First-principles data

Compound; Symmetry; Theory; Result
Fe2(SeO3)3; P63/m; LAK; "cell volume V 404.3 Å³; number of atoms in the cell 28"
half-Heusler TiIrAs; F-43m; MACE-MPA-0 (machine-learned potential); "cell volume V 212.2 Å³; number of formula units Z 4"
CuRh; I41/amd; SevenNet-l3i5 (machine-learned potential); cell volume V (Z = 4) 105.1 Å³
Heusler CuNi2Sn; -; PET-OMat-S (machine-learned potential); "cell volume V 212.8 Å³; number of formula units Z 4"
BrCoI3K2; P21; r2SCAN+U; cell volume V (14 atoms) 642.7 Å³
MnTiZr; Imma; GGA-PBE; cell volume V (12 atoms) 197.5 Å³
Sc2Th5S8; Immm; r²SCAN; cell volume V (30 atoms) 704.7 Å³
Zr2Si3Te; Cmcm; r²SCAN; "cell volume V 480.7 Å³; number of atoms in the cell 24; volume per atom 20.03 Å³"
CaCdS4Zn2; Amm2; r²SCAN; "cell volume V 376.4 Å³; number of formula units Z 2"
CCo; P-3m1; r2SCAN+rVV10; "cell volume V 305.0 Å³; number of atoms in the cell 32"
Ge2SiSn; Pmm2; PET-OMAD-S (machine-learned potential); "cell volume V 297.4 Å³; number of atoms in the cell 12"
LaSc2Ag; P4/mmm; r²SCAN; "cell volume V 101.1 Å³; number of formula units Z 1; volume per atom 25.28 Å³"
NaAgBr2; P4/mmm; r2SCAN+rVV10; "cell volume V 97.44 Å³; number of atoms in the cell 4"
GeMnO4V; I212121; PBE+U; "cell volume V (56 atoms) 651.3 Å³; volume per atom 11.63 Å³"
HfTi3; P63/mmc; PET-MAD-S 1.6 (machine-learned potential); cell volume V (8 atoms) 150.6 Å³
AsHfOs; F-43m; r²SCAN; cell volume V (Z = 4) 227.4 Å³